Calculated properties

Fe₂Ni₃Pt [P4/mmm, no. 123] | r2SCAN meta-GGA | net spin moment: 1.40 μ_B/atom